DFT results

[r²SCAN] GdZnTl in P63/mmc: cell volume V (6 atoms) = 139.5 Å³
[r²SCAN] VZrC2 in R-3m: cell volume V (hexagonal axes) = 130.7 Å³, number of formula units Z = 3
[TM] GeV in P2_13, No. 198: cell volume V (8 atoms) = 112.3 Å³, volume per atom = 14.04 Å³
[GGA-PBEsol] Ga5Ni in I4/mcm, No. 140: cell volume V = 374.4 Å³, number of atoms in the cell = 24, volume per atom = 15.60 Å³
[GGA-PBE] 2H-WSe2 in P63/mmc: cell volume V (Z = 2) = 146.2 Å³
[r²SCAN] As2BaMn in Imm2, No. 44: cell volume V = 412.2 Å³, number of formula units Z = 4, volume per atom = 25.76 Å³
[r²SCAN] AlC4V4 in I4/m, No. 87: cell volume V = 178.4 Å³, number of formula units Z = 2
[r²SCAN] Ge2InRh5Sc2 in P4/mbm, No. 127: cell volume V (20 atoms) = 322.2 Å³
[r²SCAN] La2AsTe in R-3m: cell volume V (hexagonal axes, 12 atoms) = 383.3 Å³
[r²SCAN] Ge3S8Sn in C2, No. 5: cell volume V = 609.7 Å³, number of formula units Z = 2
[GGA-PBEsol] BZr2 in R-3m, No. 166: cell volume V (hexagonal axes) = 296.6 Å³, number of atoms in the cell = 18
[GGA-PBEsol] MgHgSe2 in R3m: cell volume V (hexagonal axes) = 330.4 Å³, number of formula units Z = 3, volume per atom = 27.54 Å³
[r2SCAN+U] CrHMnO4 in Cc, No. 9: cell volume V (Z = 4) = 237.7 Å³
[SCAN] PtRh in Pm-3m, No. 221: cell volume V (Z = 1) = 28.96 Å³
[TM] TlInSeCl6 in I-4: cell volume V = 460.2 Å³, number of atoms in the cell = 18
[PET-OMAD-S (machine-learned potential)] Al6Ta3W2 in Cmmm, No. 65: cell volume V = 345.4 Å³, number of atoms in the cell = 22
[r2SCAN+rVV10] GaO6Sm3 in Cmc2_1, No. 36: cell volume V (40 atoms) = 564.4 Å³
[r²SCAN] N4Si2Ti in R-3m, No. 166: cell volume V (hexagonal axes) = 219.7 Å³, number of atoms in the cell = 21
[GGA-PBEsol] Ca2N3Ta in C2/c, No. 15: cell volume V (Z = 4) = 361.3 Å³, volume per atom = 15.05 Å³
[PET-OMat (a learned potential that was trained on PBE), at its own relaxed structure and not DFT's] LiClO4 (lithium perchlorate) in Pnma, No. 62: cell volume V (24 atoms) = 301.9 Å³
[GGA-PBEsol] CuPSiTi in P4/nmm, No. 129: cell volume V (8 atoms) = 106.2 Å³
[GGA-PBEsol] Ti4In5AgAl6 in Fmmm: cell volume V = 1118 Å³, number of atoms in the cell = 64
[PET-OMat-S (machine-learned potential)] η-AuSn4 in Ccce, No. 68: cell volume V (20 atoms) = 528.8 Å³, volume per atom = 26.44 Å³
[r2SCAN+rVV10] Y5Ge3 in P63/mcm: cell volume V = 398.6 Å³, number of formula units Z = 2, volume per atom = 24.91 Å³
[r2SCAN+rVV10] TlSbTe2 (thallium antimony telluride) in R-3m, No. 166: cell volume V (hexagonal axes, 12 atoms) = 401.4 Å³, volume per atom = 33.45 Å³
[r²SCAN] BaLa2Cu in R-3m: cell volume V (hexagonal axes, Z = 3) = 462.6 Å³
[PET-OMat-S (machine-learned potential)] ordered Mg0.5Cd0.5Sc4Zr in I4/mmm, No. 139: cell volume V (24 atoms) = 568.2 Å³
[r2SCAN+rVV10] ClO4Sb2Y in P4/mmm, No. 123: cell volume V (Z = 1) = 123.0 Å³
[revPBE+D3(BJ)] AuIO4 in I-42m, No. 121: cell volume V = 201.7 Å³, number of atoms in the cell = 12
[HSE] Cu3Au-type Cu3Pt: cell volume V (4 atoms) = 51.19 Å³
[GGA-PBEsol] Al2BiLaO6 in R32, No. 155: cell volume V (hexagonal axes, 30 atoms) = 322.9 Å³
[r²SCAN] Au2Ca5Pb4 in Pbam, No. 55: cell volume V (22 atoms) = 600.8 Å³